DFT (r2SCAN) predicts that GaAlP2 [P-4m2] has a Froehlich coupling parameter of the electron polaron of 0.300, an e⁻ polaron binding energy of 16 meV, an electron-polaron mass m_pol of 0.55 m0, a hole polaron coupling constant (Froehlich alpha) of 0.303, an E_b (hole polaron) of 16 meV and a hole polaron effective mass of 0.51 m0.
DFT (r2SCAN) predicts that Ba2GaTaO6 [Fm-3m] has a Froehlich coupling parameter of the electron polaron of 3.44, an e⁻ polaron binding energy of 262 meV, an electron-polaron mass m_pol of 3.7 m0, a hole polaron coupling constant (Froehlich alpha) of 3.58, an E_b (hole polaron) of 274 meV and a hole polaron effective mass of 4.5 m0.
r²SCAN+rVV10 and r²SCAN predicts that Cd2TeSe [P3m1] has a Froehlich coupling parameter of the electron polaron of 0.332, an e⁻ polaron binding energy of 7.6 meV, an electron-polaron mass m_pol of 0.098 m0, a hole polaron coupling constant (Froehlich alpha) of 0.846, an E_b (hole polaron) of 19 meV and a hole polaron effective mass of 0.82 m0.
r²SCAN+rVV10 and r²SCAN gives Ag2Ga2TeSe3 [C2] a Froehlich coupling parameter of the electron polaron of 0.216, an e⁻ polaron binding energy of 5.3 meV, an electron-polaron mass m_pol of 0.097 m0, a hole polaron coupling constant (Froehlich alpha) of 0.423, an E_b (hole polaron) of 10 meV and an average longitudinal optical (LO) phonon energy of 25 meV.